With SevenNet-0 (machine-learned potential), we obtain for TaVIr<sub>2</sub>O<sub>8</sub> (space group Immm, no. 71) a volume of 11 Å³ per atom.